Pt3Sn2 in Cmcm / r2SCAN meta-GGA / interband ε2 (3 eV) 14 / interband ε2 (5 eV) 8.1
tetragonal Mn2CeLaSb2O2 in P4mm / r2SCAN meta-GGA / electron density of states mass 2.4 m_e / effective density of conduction states at 300 K 9.2e+19 per cm³ / distance to the next conduction band of its spin 0.01 eV / distance to the conduction bottom of the other spin 0.03 eV / hole mass 9.1 m_e / hole density of states mass 4.5 m_e
monoclinic Ga3Ti4Y2N3 in C2/c / r2SCAN meta-GGA / electrons per atom (filled shells, Ga 4p) 2.4 / band centre from the Fermi level (filled shells, Ga 4p) -3.04 eV / electrons per atom (filled shells, N 2p) 4.1 / band centre from the Fermi level (filled shells, N 2p) -5.09 eV
tetragonal Sn4AuPt3Ca2 in P-4m2 / r2SCAN meta-GGA / calculated band gap with spin-orbit coupling 0.00 eV
Y3NiIn2Al3 in P-62m / optB86b-vdW (remark: doubtful: it includes the strain energy of another functional's geometry) / energy of formation -0.57 eV per atom
hexagonal Sn3CuTi5 in P63/mcm / r2SCAN meta-GGA / log moment slope with log volume 1.95 / hydrostatic bulk modulus 119 GPa
cubic Co2Zr4N in Fd-3m / r2SCAN meta-GGA / field gradient Vzz (Co) 2.45 ×10²¹ V/m² / field gradient's asymmetry (Co) 0.00 / quadrupole coupling size (Co) 24.9 MHz / highest NQR line (Co) 5.34 MHz / field gradient Vzz (N) 0.18 ×10²¹ V/m² / field gradient's asymmetry (N) 0.00
tetragonal SnMgCuAgTe4 in I-4, [001] axis strained uniaxially by +1% / r2SCAN meta-GGA / mean transverse strain -0.383 %